Simulation summary

OsSrBa2O6 (I4/m, tetragonal) by DFT-HSE06 => calculated band gap 0.92 eV
SnGe3Si2N8 (R3m) by DFT-PBEsol => calculated band gap 2.03 eV
Mg2BaGe (P4/nmm, tetragonal) by DFT-r2SCAN => calculated band gap 0.00 eV
VHfSi2O7 (C2, monoclinic) by HISS => calculated band gap 4.46 eV
La5CoAg2 (Pbam) by DFT-r2SCAN => calculated band gap 0.00 eV
Ir3Rh (Cmmm, orthorhombic) by HSEsol+SOC => calculated band gap 0.00 eV
Ga4Au3Ca2 (Cmce, orthorhombic) by DFT-r2SCAN => calculated band gap 0.00 eV
MgB2H8 (F222, orthorhombic) by DFT-r2SCAN => calculated band gap 7.37 eV